Computed values

| Formula | Symmetry | System | Theory | Surface ionization energy [eV] |
|---|---|---|---|---|
| (110)-oriented AgCuIn<sub>2</sub>Te<sub>2</sub>Se<sub>2</sub> surface | C2 | outermost layer Cu, subsurface Se, from the bulk band edges | r2SCAN+rVV10 | 5.21 |
| Re3S4Br | P21/c | (011) surface, ending in Br over S, from the bulk band edges | HSE06 hybrid DFT | 7.04 |
| CaAl2Se2S2 | Ama2 | (100) surface | r2SCAN meta-GGA | 5.27 |
| Cd2Ge2As3P | C2 | (11-1) surface, ending in P over CdGe, from the bulk band edges | r2SCAN+rVV10 | 5.04 |